DFT results

Sn3SSe2 (C2/c); PET-OMat-S (machine-learned potential); volume per atom 26.8 Å³ per atom
Ga3AsTe3 (Cm); r²SCAN+rVV10; DOS at the Fermi level (SOC included) 0.003 per eV per atom
Bi4O7 (P-1), biaxially strained by +3% in the (100) plane; PBEsol (remark: doubtful); average electronic part of the relative permittivity 6.965; orientationally averaged refractive index in the long-wavelength limit 2.639
aluminum nitride, Be–vacancy complex (Be_Al–V_Al); r2SCAN (remark: Be_Al–v_Al can rearrange into a lower defect); (-/0) acceptor level above the valence band 0.86 eV; (2-/-) double acceptor level above the valence band 1.83 eV; (3-/2-) triple acceptor level above the valence band 2.35 eV
AlScGe, film with its surfaces parallel to the (100) planes, around 8 Å in thickness, indices relative to the ordered structure's axes, outermost Al exchanged for Tl; LDA; D(E) averaged from about 0.2 eV below to about 0.2 eV above E_F 0.541 states/eV per atom
Pt2Rh5(001) slab (C2/m); r2SCAN; WF 4.70 eV
AcZrAsO2 (Cmcm); r2SCAN; density of states at the Fermi energy 0.010 per eV per atom
MgBe2S3 (Cc), S vacancy, site 4a at 0.36 0.23 0.63; r²SCAN with HSE06 band edges (remark: further charges may be stable); ZPL position for hole capture by a center of charge +1 2.20 eV; lattice reorganization energy λ (h⁺ capture, initial q = +1) 1.02 eV; ⟨ħω⟩ (h⁺ capture, initial q = +1) 41 meV; lower limit on the Huang–Rhys factor for hole capture by a center of charge +1 24.7; classical activation energy for non-radiative capture of a hole by the defect with charge +1 0.34 eV; vertical emission energy for radiative hole capture by the +1 state 1.18 eV